DFT results

Compound, Symmetry, Theory, Energy of formation [eV per atom]
Cs4GeBr6, "R-3c, no. 167", r2SCAN+rVV10, -1.7
scandium titanium carbide (ScTi5C6), "C2/m, no. 12", r2SCAN, -0.9
NpPu2Cl8, C2/m, r2SCAN+rVV10, -2.3
barium zirconium sulfide (Ba2Zr3S8), "C2/m, no. 12", r2SCAN, -2.0